| Crystal | Space group | Functional | Remark | Result |
|---|---|---|---|---|
| MnYLaKO$_{5}$ | Imm2 | HISS | - | cell volume V 256.2 Å³; number of atoms in the cell 18 |
| Ba2F2BrI | P4mm | PBEsol | - | cell volume V (6 atoms) 158.8 Å³ |
| CSi3 | P2/m | GFN1-xTB (tight binding) | - | unit cell volume (Z = 2) 131.2 Å³ |
| La2CoRh3Pt6 | C2/m | r2SCAN | not the ground state | cell volume 431.3 Å³; number of formula units Z 2; volume per atom 17.97 Å³ |
| Zn$_{5}$(CN$_{2}$)$_{4}$(OH)F | Imm2 | r2SCAN+rVV10 | - | unit cell volume 511.6 Å³; number of atoms in the cell 40 |
| RhBaSbF | P4/nmm | r2SCAN | - | unit cell volume 183.8 Å³; number of atoms in the cell 8 |
| indium oxide chloride | Pmmn | r2SCAN | - | unit-cell volume (Z = 2) 121.1 Å³; volume per atom 20.19 Å³ |
| molybdenum dioxydichloride | Fmm2 | r2SCAN | - | unit cell volume (20 atoms) 439.8 Å³ |
| Ga$_{3}$Dy | P6$_{3}$/mmc | r2SCAN | - | cell volume 755.6 Å³; number of formula units Z 10; volume per atom 18.89 Å³ |
| NaCl-type scandium monobismuthide | - | r2SCAN | - | cell volume 217.5 Å³; number of formula units Z 4 |
| klockmannite CuSe | P63/mmc | r2SCAN | - | cell volume V 238.3 Å³; number of atoms in the cell 12; volume per atom 19.86 Å³ |
| La$_{4}$SiAsS$_{2}$ | P2/m | r2SCAN+rVV10 | - | unit cell volume (8 atoms) 221.9 Å³ |
| Ti$_{2}$Nb$_{2}$CN$_{2}$ | Imm2 | vdW-DF2 | - | unit-cell volume (Z = 2) 173.3 Å³ |
| Ti$_{2}$NbC$_{3}$ | P-3m1 | PBEsol | - | conventional cell volume 61.72 Å³; number of formula units Z 1 |
| Co$_{2}$TiZr$_{2}$Si$_{3}$ | Cmc2$_{1}$ | HISS | - | unit cell volume (Z = 4) 462.9 Å³ |
| Pd$_{7}$ScGe$_{2}$ | I4/mmm | r2SCAN | - | volume of the conventional unit cell 322.0 Å³; number of atoms in the cell 20 |